When Re₆P₁₃ (No. 148) is calculated with r²SCAN, the 5d orbital population per Re atom (occupied states) is 6.1, the mean energy of the filled rhenium 5d states measured from the Fermi level is -3.03 eV, the 3p orbital population per P atom (occupied states) is 3.4 and the mean energy of the filled phosphorus 3p states measured from the Fermi level is -4.10 eV.
We ran r²SCAN on La2Au4ZnAl3 (P-4m2) and found that its Re(ε) at 633 nm is -4.4 and its imaginary relative permittivity (2nk) at 633 nm is 13.
When Pr on Ca's site in Ca3(BO3)2 (R-3c) is calculated with HSE06 (remark: 4f levels left out), the (-1/+1) thermodynamic transition level above the valence band edge is 5.49 eV and the (-1/+1) thermodynamic transition level below the conduction band edge is 1.26 eV.
When PuMnGe (No. 194) is calculated with r²SCAN, the first-neighbor distance r(Mn–Ge) is 2.62 Å and the first-neighbor distance r(Pu–Mn) is 3.09 Å.
We ran r²SCAN on MnAu₆Ge (No. 139) and found that its mass density is 15.5 g cm⁻³.
We ran r²SCAN on non-crystalline Si₀.₄₆Al₀.₃Ca₀.₂₄O₀.₉₈N₀.₄₂ (remark: a learned potential made the glass) and found that its ε(0) is 8.79.
When Ba₃IrCl₂ (No. 12) is calculated with r2SCAN+rVV10, the interband part of Im ε(ω) at a photon energy of 0.5 eV is 8.9, the interband part of Im ε(ω) at a photon energy of 0.75 eV is 3.0, the interband part of Im ε(ω) at a photon energy of 1 eV is 2.7, the interband part of Im ε(ω) at a photon energy of 1.25 eV is 1.4, the interband part of Im ε(ω) at a photon energy of 1.5 eV is 1.4 and the interband part of Im ε(ω) at a photon energy of 2 eV is 2.9.
When Ca₅Sb₂Te₂ (No. 64) is calculated with AMSET without the carriers' screening of phonons (r2SCAN's bands fitted to HSE06's, with spin-orbit coupling), the AMSET hole drift mobility at T = 600 K is 35 cm²/(V s), the AMSET power factor S²σ at optimal hole doping at 600 K is 3.5 μW/(cm K²), the p-type Seebeck coefficient S (10¹⁹ cm⁻³, 600 K, AMSET) is 239 μV K⁻¹, the p-type zT_max at 600 K for an assumed κ_lat is 0.18, the AMSET hole mobility along the second-best axis at 600 K is 45 cm²/(V s) and the intrinsic hole–polar-phonon scattering rate at 600 K is 160.2 per ps.
We ran r2SCAN+rVV10 on Ca2CdSnBr8 (P2/m) and found that its heat of formation is -1.58 eV atom⁻¹.
We ran r2SCAN+rVV10 on the (101) surface of Cu2GaAlTe4 (I-42m) (ending in half a plane of Ga over Te) and found that its perpendicular relaxation of the outermost gallium atoms away from the slab's central plane is -0.87 Å.
When Li₃Ca₂Ni₃N₃ (No. 47) is calculated with r²SCAN (remark: the magnetic order is undecided), the total magnetic moment per atom is 0.18 μB/atom.
We ran r2SCAN+rVV10 on a c-BN (110)/rock-salt CdO (100) stack and found that its W_sep is 1.00 J m⁻², its shortest nearest-neighbor distance across the interface is 1.48 Å and its interface dipole is 2.30 eV.
We ran r2SCAN shifted to the HSE06 gap on GeRuS (No. 31) and found that its computed absorption onset energy minus bandgap is 0.34 eV, its direct absorption edge (α = 10 μm⁻¹) is 2.07 eV, its optical absorption coefficient for vertical transitions at a wavelength of 589 nm is 12 per μm and its limiting efficiency of a 0.5-micrometre-thick solar cell based on the direct absorption spectrum is 21.1 %.
We ran PBEsol on PbCrF₆ (No. 166) and found that its minimum optical phonon frequency ω_min at the Γ point (imaginary modes negative) is -41.92 1/cm.
We ran r²SCAN on a SrRhCd(111̄) slab (No. 14) and found that its workfunction is 3.25 eV.
We ran r²SCAN on La₁₁Mg₉Co₄ (No. 65) and found that its volume magnetization μ_0M is 0.059 T and its spin polarization ratio at the Fermi level is 8 %.
When C₁₃H₉NO₄ (No. 2) is calculated with HSE06, the computed lowest direct bandgap is 1.62 eV and the computed band gap in the presence of spin-orbit coupling is 1.59 eV.
When BaYAgTe2S (Cmcm) (at 600 K) is calculated with r2SCAN+rVV10, the lattice thermal conductivity κ_L is 0.98 W/m·K, the isotopically pure lattice thermal conductivity is 0.98 W/m·K, the polycrystalline lattice thermal conductivity (100 nm grain size) is 0.80 W/m·K, the phonon thermal diffusivity D_ph is 0.69 mm²/s, the isochoric heat capacity per unit volume is 1.42 MJ/(m³ K) and the heat-capacity-weighted anharmonic phonon linewidth as a percentage of frequency is 6.2.
When holes in MgHgS2 (P-4m2) is calculated with HSE06 + SOC, the Seebeck coefficient S at T = 900 K and doping concentration 1e+18 cm⁻³ is 756 μV K⁻¹, the Seebeck coefficient S at T = 900 K and doping concentration 1e+19 cm⁻³ is 558 μV K⁻¹, the Seebeck coefficient S at T = 900 K and doping concentration 1e+20 cm⁻³ is 363 μV K⁻¹ and the Seebeck coefficient S at T = 900 K and doping concentration 1e+21 cm⁻³ is 186 μV K⁻¹.
When SrCr2C2 (I4/mmm) (-1% biaxial strain in the (001) plane) is calculated with r²SCAN (remark: without LO-TO splitting), the maximum zone-center phonon frequency (no LO-TO splitting) is 578 1/cm.
When CuCoGeS₄ (No. 74) is calculated with r²SCAN, the computed band gap E_g is 0.50 eV.
When Pb₃CdSe₄ (No. 166) is calculated with r2SCAN shifted to the HSE06 gap + SOC, the static index of refraction (electronic only) is 4.20, the optical dielectric constant is 17.7, the index of refraction n for 589 nm light is 4.88, the long-wavelength birefringence is 0.119, the 589 nm birefringence is 0.220 and the direct absorption edge (α = 1 μm⁻¹) is 0.82 eV.
We ran r²SCAN on a neutral In vacancy in SmCo2In (Pmma) (In-rich) and found that its formation enthalpy is 1.62 eV.
When selenium vacancy (v_Se) diffusion in Ta₃Se₂ (No. 39) (ion charge: -2, path: the easiest that leads in all three directions) is calculated with r2SCAN+rVV10 on a learned potential's paths, the migration barrier E_m for 3D percolation is 3.40 eV.
We ran r²SCAN on an oxygen substitutional on fluorine adjacent to a sodium substitutional on calcium in fluorite calcium difluoride (remark: the host may rearrange around Na_Ca–O_F(0)) and found that its (-1/0) thermodynamic transition level above the valence band edge is 1.79 eV.
We ran r2SCAN+rVV10 on amorphous Sb17As11Se61S11 and found that its ρ is 4.533 g cm⁻³ and its bond length (mean) is 2.484 Å.
We ran r2SCAN+rVV10 on a zircon-type ZrSiO₄ (110)/cubic Fe (110) stack (remark: this method missed its lab check) and found that its bulk static dielectric constant of the film material along the film normal is 12.5 and its high-frequency relative permittivity ε_∞ of the film's bulk crystal along the interface normal is 3.83.
When GeVTe₃ (No. 2) is calculated with r2SCAN+rVV10, the total magnetic moment per atom is 0.00 μB/atom.
We ran r2SCAN with HSE06 band edges on Si vacancy in BaY2Si2O7F2 (P-1) (site 2i at 0.27 0.93 0.22, in the growth that favours it most) (remark: further charges may be stable) and found that its defect formation energy E^f for a mid-gap Fermi level is 3.52 eV.
We ran r²SCAN on TaNbCN (No. 187) and found that its phonon contribution to the basal-plane electrical resistivity at 300 K is 25.93 μΩ-cm, its c-axis electron-phonon resistivity at 300 K is 81.70 μΩ-cm, its electron-phonon coupling strength λ is 0.567 and its electron MFP at 300 K is 3.748 nm.
When K₂ZrTiO₆ (No. 8) (-0.8% uniaxial strain along [100]) is calculated with HSE06 (remark: doubtful), the directionally averaged hole effective mass (harmonic mean) is 4.764 mₑ.
When NaBeSb (No. 194) is calculated with r²SCAN, the bulk modulus is 37 GPa.